Computed values

We ran DFT-r2SCAN on LaAlI6 [P-1] and found that its volume of the unit cell is 789.8 Å³ and its number of atoms in the cell is 16. When TiNbRu4RhAl3 [Amm2] is calculated with DFT-PBE, the volume of the unit cell (Z = 2) is 289.2 Å³. We ran DFT-PBEsol on Ta2NbSi2 [P4/mbm] and found that its volume of the unit cell is 155.2 Å³ and its number of atoms in the cell is 10. When monoclinic Ag2B2S2TeSe [C2] is calculated with SCAN+rVV10, the volume of the unit cell (16 atoms) is 289.7 Å³. We ran DFT-PBEsol on monoclinic LuBiO4 [P2/c] and found that its volume of the unit cell (12 atoms) is 150.2 Å³. When orthorhombic NaGe3P3 [Pmc2_1] is calculated with vdW-DF2, the volume of the unit cell (14 atoms) is 348.2 Å³. We ran r2SCAN+D3 on orthorhombic LuHSe2 [Cmc2_1] and found that its volume of the unit cell (16 atoms) is 393.3 Å³. When orthorhombic GdYSc2O6 [Pmn2_1] is calculated with SevenNet-l3i5+D3(BJ) (machine-learned potential), the volume of the unit cell (20 atoms) is 248.3 Å³. When MnSbO4 [P21/c] is calculated with r2SCAN+U, the volume of the unit cell (Z = 2) is 131.9 Å³. We ran DFT-r2SCAN on monoclinic Na7Y2(P3O10)(P2O7)2 [P2/c] and found that its volume of the unit cell (80 atoms) is 1059 Å³. We ran r2SCAN+rVV10 on orthorhombic RbPbF3 [Pna2_1] and found that its volume of the unit cell is 406.6 Å³ and its number of atoms in the cell is 20. We ran vdW-DF-cx on tetragonal Fe2Pt3Ni3 [P-4m2] and found that its volume of the unit cell is 101.5 Å³ and its number of atoms in the cell is 8. When orthorhombic AlB3As4 [Imm2] is calculated with GFN1-xTB (tight binding) (remark: doubtful: it relaxed to a cell whose proportions differ from the given one's by over 8%), the volume of the unit cell is 267.2 Å³ and the number of formula units Z is 2. We ran DFT-PBEsol on monoclinic NbTi5C2N2 [C2] and found that its volume of the unit cell (20 atoms) is 229.7 Å³. We ran r2SCAN+rVV10 on hexagonal TlBO3 [P6_322] and found that its volume of the unit cell is 115.6 Å³ and its number of formula units Z is 2. When orthorhombic La3Cu3Zn [Cmcm] is calculated with DFT-r2SCAN, the volume of the unit cell is 633.4 Å³ and the number of formula units Z is 4. When orthorhombic CoMoCl5 [C222_1] is calculated with r2SCAN+U+rVV10, the volume of the unit cell is 677.9 Å³ and the number of formula units Z is 4. We ran MS-PBEl on Ti2VSi2 [P4/mbm] and found that its volume of the unit cell is 145.9 Å³ and its number of atoms in the cell is 10. When anatase TiO2 [I4_1/amd] is calculated with GFN1-xTB (tight binding), the volume of the unit cell (Z = 4) is 122.1 Å³ and the volume per atom is 10.17 Å³. When rhombohedral Cd5HgSSe5 [R3] is calculated with PET-MAD-S 1.6 (machine-learned potential), the volume of the unit cell (hexagonal axes, 36 atoms) is 1022 Å³ and the volume per atom is 28.38 Å³. We ran DFT-r2SCAN on monoclinic Er5GeS5 [C2/m] and found that its volume of the unit cell (22 atoms) is 505.8 Å³ and its volume per atom is 22.99 Å³. When orthorhombic CuSe3I [Pmna] is calculated with r2SCAN+rVV10, the volume of the unit cell is 532.4 Å³ and the number of atoms in the cell is 20. We ran DFT-r2SCAN on hexagonal K2Hg2SnSb [P-6m2] and found that its volume of the unit cell is 209.3 Å³ and its number of formula units Z is 1. When trigonal InAlAs2 [P3m1] is calculated with PET-OMat-S (machine-learned potential), the volume of the unit cell is 423.3 Å³ and the number of formula units Z is 4.